Q: What does r2SCAN give for L21 Ni2HfGa?
A: The bulk modulus K is 176 GPa.

Q: What does r2SCAN give for LaSc2Ru (#123)?
A: The Re ε_r at 633 nm wavelength is -6.7 and the imaginary part of the dielectric function at 633 nm is 21.

Q: What does PET-OMat-S (machine-learned potential) give for Pd4Cu2InGa (#139)?
A: The enthalpy of formation is -0.42 eV per atom.

Task: estimate the r2SCAN+U result for Ca2CrZrO6 (P21/c).
Answer: stiffness coefficient c44 103 GPa, stiffness coefficient c55 89.6 GPa, stiffness coefficient c66 108 GPa, stiffness coefficient c15 4.4 GPa, stiffness coefficient c25 6.1 GPa and stiffness coefficient c35 -6.8 GPa